Calculated properties

## LaCu2In (space group Fm-3m)
DFT (PBEsol) results
unit-cell volume (Z = 4): 310.7 Å³

## K2Pt7 (space group R-3m)
DFT (r2SCAN) results
cell volume (hexagonal axes, 54 atoms): 1021 Å³

## Hf6CoPt (space group Pm-3)
MACE-MPA-0 (machine-learned potential) results
cell volume V (8 atoms): 155.9 Å³

## Cr6InP (space group Pm-3)
DFT (PBEsol) results
unit cell volume: 97.12 Å³
number of atoms in the cell: 8

## MoNi3 (space group P4/mmm)
MACE-MPA-0 (machine-learned potential) results
unit cell volume (Z = 1): 48.24 Å³
volume per atom: 12.06 Å³

## TiIrCoAl (space group F-43m)
SCAN results
volume of the unit cell (Z = 4): 211.9 Å³

## RuNi2Cu3 (space group Pm)
PET-OMat-S (machine-learned potential) results
volume of the conventional unit cell: 71.12 Å³
number of atoms in the cell: 6

## Pd2TeSe (space group P-6m2)
PET-MAD-S 1.6 (machine-learned potential) results
unit cell volume: 293.1 Å³
number of formula units Z: 3
volume per atom: 24.42 Å³

## ZrTiN2 (space group P4/mmm)
DFT (r2SCAN) results
conventional cell volume: 43.68 Å³
number of formula units Z: 1

## TiMoGe2Si2 (space group F222)
DFT (PBEsol) results
unit-cell volume (24 atoms): 343.6 Å³
volume per atom: 14.32 Å³

## ScIn2Cu3O6 (space group C2/m)
MACE-MPA-0+D3(BJ) (machine-learned potential) results
volume of the conventional unit cell (Z = 2): 328.9 Å³

## TaNb3Te8 (space group P-6m2)
r2SCAN+rVV10 results
unit cell volume: 330.0 Å³
number of atoms in the cell: 12

## Rb2Cu2Cl5 (space group Pnma)
hybrid DFT (HSE06) results
unit-cell volume (36 atoms): 1181 Å³

## Ruddlesden-Popper barium orthoplumbate (space group I4/mmm)
DFT (PBEsol) results
unit-cell volume (Z = 2): 247.8 Å³
volume per atom: 17.70 Å³

## NbF5 (niobium pentafluoride) (space group C2/m)
HSE06+D3 results
unit cell volume (48 atoms): 697.9 Å³

## TiClI3 (space group P63mc)
r2SCAN+D3(BJ) results
conventional cell volume: 414.7 Å³
number of formula units Z: 2

## Cs2CdI4 (cesium tetraiodocadmate) (space group I-42m)
HSEsol results
unit cell volume (Z = 2): 687.8 Å³

## Ag4Zn2Si2Se3S5 (space group P1)
DFT (r2SCAN) results
conventional cell volume: 353.1 Å³
number of formula units Z: 1

## Al4SbAs3 (space group P3m1)
DFT (r2SCAN) results
volume of the unit cell: 195.6 Å³
number of atoms in the cell: 8
volume per atom: 24.45 Å³

## SrCu2P2 (space group P4/nmm)
DFT (r2SCAN) results
cell volume V: 168.0 Å³
number of atoms in the cell: 10

## MoP2 (space group C2/m)
hybrid DFT (HSE06) results
unit cell volume (Z = 4): 171.3 Å³
volume per atom: 14.28 Å³

## Ba4SrPtTl2 (space group Fmmm)
DFT (PBE) results
unit cell volume: 2643 Å³
number of formula units Z: 8

## V5Te8 (space group C2/m)
DFT (r2SCAN) results
cell volume (Z = 2): 660.4 Å³
volume per atom: 25.40 Å³

## Ta2O5 (tantalum pentoxide) (space group Cm)
DFT (r2SCAN) results
volume of the conventional unit cell: 536.8 Å³
number of atoms in the cell: 42